Compound	Symmetry	Theory	Result
ScTiIrCu	F-43m	r2SCAN	total DOS at the Fermi energy calculated with SOC 0.86 per eV per atom; spin-orbit-corrected cohesive energy E_coh 5.34 eV per atom
Hf3CrB7	Cmcm	r2SCAN	average net Bader charge per Hf atom 1.69 e; average net Bader charge per Cr atom 0.84 e; average net Bader charge per B atom -0.84 e